B on Mg's site in MgO in Fm-3m was studied in PBE0, where its (0/+) defect level above the top of the valence band equals 6.07 eV and its acceptor ionization energy (−/0) equals 6.60 eV.
melt-quenched amorphous Ge<sub>44</sub>As<sub>8</sub>Se<sub>24</sub>Te<sub>24</sub> was studied in r2SCAN+rVV10 (remark: a learned potential made the glass; this method failed its lab check; its conductivities tend to be low), where its AF thermal conductivity at 600 K equals 0.177 W/m·K.
orthorhombic Sc<sub>2</sub>S<sub>3</sub>(001)/cubic Dy<sub>2</sub>O<sub>3</sub>(110) was studied in r2SCAN+rVV10 with HSE06 band edges (remark: 4f levels left out), where its valence band lineup (film measured from the substrate) equals 1.57 eV and its conduction band lineup (film measured from the substrate) equals -1.99 eV.
Within DFT (r2SCAN), hexagonal Ca3 Ga3 Ge2 Ni1 in P-62m is found to have an absolute value of the nuclear quadrupole coupling constant of nickel of 14.2 MHz, a highest pure quadrupole resonance frequency of nickel of 7.11 MHz, a V<sub>zz</sub> at the Ga nucleus of -6.46 ×10²¹ V/m², a Ga quadrupolar asymmetry parameter η<sub>Q</sub> of 0.11, an absolute value of the nuclear quadrupole coupling constant of gallium of 26.7 MHz and a highest pure quadrupole resonance frequency of gallium of 13.4 MHz.
Within DFT (r2SCAN), tetragonal Cu4 Fe1 Pd5 in P4/mmm is found to have an elastic constant C<sub>11</sub> of 193 GPa, an elastic constant C<sub>12</sub> of 170 GPa, an elastic constant C<sub>13</sub> of 161 GPa, an elastic constant C<sub>33</sub> of 208 GPa, an elastic constant C<sub>44</sub> of 101 GPa and an elastic constant C<sub>66</sub> of 106 GPa.
A defect pair of a vacancy on the Te sublattice and N incorporated on the Te sublattice in cubic ZnTe was studied in DFT (r2SCAN) (remark: N_Te–v_Te can rearrange into a lower defect; v_Te can rearrange into a lower defect), where its E<sub>bind</sub> for (N<sub>Te</sub>–V<sub>Te</sub>)<sup>+</sup> from N<sub>Te</sub><sup>-</sup> + V<sub>Te</sub><sup>2+</sup> (positive if bound) equals 0.80 eV.
Within DFT-LDA, C14 YOs<sub>2</sub> in P6<sub>3</sub>/mmc is found to have a magnetic moment of 0.00 μ_B/atom.
Within DFT (r2SCAN), monoclinic O5 Te1 Zr1 in C2/c (for T = 300 K) is found to have a median heat-carrier MFP of 44 nm, a κ-weighted median phonon speed of 4.8 km/s and a τ<sub>median</sub> of heat-conducting phonons of 8.1 ps.
Within r2SCAN+rVV10, monoclinic Cl6 K1 Na2 Tl3 in C2/m is found to have an effective mass of holes in a direction inclined at 16° to [10−1] of 0.71 mₑ, an effective hole mass parallel to b of 2.5 mₑ and an effective mass of holes in a direction inclined at 25° to [101] of 3.0 mₑ.
Sb-121 Mossbauer data on orthorhombic Ag3 S4 Sb1 in Pmn2<sub>1</sub> was studied in DFT (r2SCAN), where its Sb isomer shift relative to InSb equals 1.50 mm/s, its quadrupole coupling eQV_zz at the Sb site equals 0.27 mm/s, its V<sub>zz</sub> at the Sb nucleus equals -0.63 ×10²¹ V/m² and its Sb quadrupolar asymmetry parameter η<sub>Q</sub> equals 0.92.
A neutral vacancy on the Al sublattice in tetragonal Al1 Pd1 Rh1 Zn1 in P4mm (at the Al-rich extreme) was studied in DFT (r2SCAN), where its unrelaxed E<sub>form</sub> equals 2.58 eV and its Δμ<sub>tot</sub> equals 0.0 μ_B.
Within HSEsol+SOC, orthorhombic Ge2 Hf2 Nb1 Ta1 in Immm is found to have a N(E) within ~0.2 eV of E<sub>F</sub> of 0.340 states/eV per atom.
Within r2SCAN+rVV10, Y6BiSb3Se2 in C2/m is found to have an elastic constant C<sub>44</sub> of 71.9 GPa, an elastic constant C<sub>55</sub> of 35.7 GPa, an elastic constant C<sub>66</sub> of 32.3 GPa, an elastic constant C<sub>15</sub> of 18.8 GPa, an elastic constant C<sub>25</sub> of -9.7 GPa and an elastic constant C<sub>35</sub> of -8.1 GPa.
Within DFT (r2SCAN), tetragonal Co1 Mn1 Ta4 in I422 is found to have an absorption cross section per unit volume of a small sphere in water from 400 to 700 nm of 12 μm²/μm³ and an absorption cross section per unit volume of a small sphere in water from 700 to 1350 nm of 3.6 μm²/μm³.
Within DFT (r2SCAN), PuSeF in P21/m is found to have an average Bader volume of Pu of 20.4 Å³, an average Bader volume of Se of 38.4 Å³ and an average Bader volume of F of 14.5 Å³.
Within DFT (r2SCAN), a neutral vacancy on the Sb sublattice (5-fold site) in tetragonal Mg1 Pd4 Sb3 Sr2 in P-4m2 (30-site supercell, all Δμ = 0 relative to the elemental phases) is found to have a ΔE<sub>f</sub> of 2.81 eV.
Within DFT (r2SCAN), orthorhombic Al1 V4 W3 in Pmmm is found to have a red-green coordinate a* minus yellow-blue coordinate b* of -4.3.
Sc3Au2Hg3 in P-62m was studied in DFT (r2SCAN), where its cell volume per atom equals 20.6 Å³/atom.
Within r2SCAN+rVV10, monoclinic Ge2 Na2 Se5 in P2<sub>1</sub>/c is found to have an electron band mass of 0.34 mₑ.
Within DFT (r2SCAN), tetragonal As3 Ga1 Ni12 in P4/mmm is found to have an interband ε<sub>2</sub> at 3 eV of 9.6 and an interband ε<sub>2</sub> at 5 eV of 8.8.
Within DFT (r2SCAN), zinc-blende BP (for T = 600 K) is found to have a phononic part of the thermal conductivity of 190 W/m·K, a lattice contribution to thermal conductivity in the isotopically pure limit of 200 W/m·K, a κ<sub>ph</sub> with boundary scattering for 100 nm grains of 71 W/m·K, a lattice component of thermal diffusivity of 62 mm²/s, an isochoric heat capacity Cv of 3.03 MJ/(m³ K) and a heat-capacity-weighted anharmonic linewidth-to-frequency ratio in percent of 0.40.
Within r2SCAN + spin-orbit coupling, negative charge carriers (e⁻) in triclinic C<sub>14</sub>H<sub>16</sub>N<sub>2</sub>O<sub>8</sub>Zn in P-1 is found to have a S (600 K, doping 1e+18 cm⁻³) of -681 uV/K, a S (600 K, doping 1e+19 cm⁻³) of -482 uV/K, a S (600 K, doping 1e+20 cm⁻³) of -284 uV/K and a S (600 K, doping 1e+21 cm⁻³) of -86 uV/K.
Within DFT (r2SCAN), vimsite (CaB<sub>2</sub>O<sub>2</sub>(OH)<sub>4</sub>) is found to have a Ca-projected ⟨ω<sub>ph</sub>⟩ of 199 cm^-1, a H-projected ⟨ω<sub>ph</sub>⟩ of 1727 cm^-1, a B-projected ⟨ω<sub>ph</sub>⟩ of 854 cm^-1 and an O-projected ⟨ω<sub>ph</sub>⟩ of 518 cm^-1.
Within DFT (r2SCAN), SrScAu in P4/nmm is found to have an elastic constant C<sub>11</sub> of 63.8 GPa, an elastic constant C<sub>12</sub> of 35.5 GPa, an elastic constant C<sub>13</sub> of 35.4 GPa, an elastic constant C<sub>33</sub> of 57.9 GPa, an elastic constant C<sub>44</sub> of 16.3 GPa and an elastic constant C<sub>66</sub> of 14.6 GPa.
Within DFT (r2SCAN), tetragonal Ir4 Sn6 Zr1 in I-42m is found to have a free-carrier plasma frequency of 2.88 eV, a square root of the mean-square Fermi velocity of 4.43 ×10⁵ m/s, a ρ·λ of 27.8 ×10⁻¹⁶ Ω m², a minimum unscreened plasma frequency of 2.34 eV, a max. plasma freq. of 3.74 eV and a product of resistivity and electron mean free path along the most favourable axis of 18.4 ×10⁻¹⁶ Ω m².
monoclinic Au3 Cs2 H6 in C2/m was studied in DFT (r2SCAN), where its free-carrier plasma frequency equals 2.33 eV, its square root of the mean-square Fermi velocity equals 9.96 ×10⁵ m/s, its ρ·λ equals 90.3 ×10⁻¹⁶ Ω m², its minimum unscreened plasma frequency equals 0.25 eV, its max. plasma freq. equals 4.00 eV and its product of resistivity and electron mean free path along the most favourable axis equals 30.5 ×10⁻¹⁶ Ω m².
rhombohedral B6 Ba7 O18 Pt1 in R-3 was studied in DFT (r2SCAN), where its dω_max/dP equals 3.3 cm-1/GPa, its Grüneisen parameter of the highest-frequency mode equals 0.17, its min. Grüneisen γ (modes ≥ 50 cm-1) equals -0.2 and its bulk modulus (K) equals 70 GPa.
orthorhombic Ag2 Co3 Mo3 in Pmm2 was studied in DFT (r2SCAN), where its magnetic moment equals 0.67 μ_B/atom.
trigonal As1 Ba1 O6 Rh1 in P312 was studied in r2SCAN + spin-orbit coupling, where its magnetocrystalline anisotropy constant equals -5.04 MJ/m³ and its MCA energy equals -4.0 meV per magnetic atom.
Within DFT (r2SCAN), MgAl2As2 in R-3m is found to have a cell volume per atom of 21.4 Å³/atom.
Within DFT (r2SCAN), Mn2Ti3S8 in C2/m is found to have a bulk elastic modulus of 58 GPa.
orthorhombic Ni4 O5 Zn1 in Immm (for T = 300 K) was studied in r2SCAN+U, where its third-order force as a percentage of the second-order force for classical thermal displacements equals 17, its percent of heat-carrying phonon scattering due to four-phonon processes equals 8 and its percentage of lattice thermal conductivity from wave-like tunnelling equals 3.